DFT results

| Crystal | Symmetry | Method | Result |
|---|---|---|---|
| VTa₂NbC₄ | Pmmm | PET-OMAD-S (machine-learned potential) | volume of the unit cell 83.86 Å³; number of atoms in the cell 8 |
| As₂Al₂N₃P | Pmm2 | PET-OMAD-S (machine-learned potential) | unit-cell volume 112.8 Å³; number of formula units Z 1 |
| PbSiGe3O9 | P-6c2 | PBEsol | unit cell volume (Z = 2) 369.3 Å³ |
| PbWF6 | R-3 | PBEsol | unit cell volume (hexagonal axes) 427.2 Å³; number of formula units Z 3 |